DFT results

With DFT-PBEsol, we obtain for Zr7Mo [P4/mmm] a cell volume (Z = 1) of 167.0 Å³.

Calculations on Cs1 K1 Mg2 P2 [P4mm, no. 99] with PET-OMat-S+D3(BJ) (machine-learned potential) yield a cell volume V (6 atoms) of 158.4 Å³.

Calculations on S1 Sc16 Se1 [P-62m, no. 189] with PET-MAD-S 1.6 (machine-learned potential) yield a cell volume of 412.7 Å³ and a number of formula units Z of 1.

Calculations on Cs2 Se3 Te1 [Cm, no. 8] with r2SCAN+rVV10 yield a unit cell volume (12 atoms) of 465.0 Å³.